SmRu₂Si₂ (space group I4/mmm, tetragonal) / DFT (r2SCAN) (remark: 4f moments left out) / total magnetic moment: 0.00 μB/formula unit
Ca₂CrPO₆ (space group Cmc2₁, orthorhombic) / DFT (r2SCAN) / total magnetic moment: 0.00 μB/formula unit
H₈SiBC₄N (space group P1̄, triclinic) / r2SCAN+D4 / magnetic moment per formula unit: 0.00 μB
Li₃SrMnN₃ (space group R3̄, rhombohedral) / DFT (r2SCAN) / magnetic moment: 0.00 μB/formula unit
Ba₂IrScO₆ (space group I4/mmm, tetragonal) / hybrid DFT (HSE06) (remark: another spin order may be lower) / magnetic moment per formula unit: 2.0 μB
VZr₂Se₆ (space group P3̄1m, trigonal) / DFT (r2SCAN) (remark: another spin order may be lower) / magnetic moment per formula unit: 1.14 μB
Co4AgAl5 (space group P4/mmm) / rev-vdW-DF2 / net magnetisation per formula unit: 0.00 μ_B
BaPd2Al2 (space group I4/mmm) / DFT (PBEsol) / total spin moment: 0.00 μB/formula unit
Pt₂Ni₂Cu₃Ru (space group I4mm, tetragonal) / DFT (r2SCAN) (remark: another spin order may be lower) / magnetic moment: 3.82 μB/formula unit
BiInTeO₆ (space group P321, trigonal) / DFT (r2SCAN) / net moment per formula unit: 0.00 μB
Ta₃TiO₈ (space group I4̄2m, tetragonal) / r2SCAN+D3(BJ)-ATM (remark: another spin order may be lower) / net moment: 3.0 μB/formula unit
ZrTi₃N₃ (space group Cm, monoclinic) / DFT (PBEsol) / net magnetic moment: 0.00 μB/formula unit
LuRhBe (space group P63/mmc) / DFT (r2SCAN) / net magnetic moment: 0.00 μB per formula unit
La₃BN₄ (space group Cmc2₁, orthorhombic) / r2SCANh / total magnetic moment: 0.00 μB per formula unit
Li₃ScBi₂ (space group P3̄m1, trigonal) / DFT (r2SCAN) / magnetic moment per formula unit: 0.00 μB
Zr3Ta2N4 (space group P63/mmc) / DFT (r2SCAN) / total magnetic moment per formula unit: 0.00 μB